DFT results

| Formula | Symmetry | Theory | Calculated least direct gap [eV] | Calculated band gap with spin-orbit coupling [eV] | Calculated least direct gap with spin-orbit coupling [eV] |
|---|---|---|---|---|---|
| NaBiF₆ (sodium hexafluorobismuthate) | R-3, #148 | DFT-HSE06 | 5.39 | 5.39 | 5.41 |
| LiHgI3 | Cmc21 | DFT-HSE06 | 2.71 | 2.37 | 2.37 |